compound & space group & theory & remark & density [g/cm³] \\
\hline
ZrTi$_2$ & Cmcm & DFT-r2SCAN & elastically unstable & 5.35 \\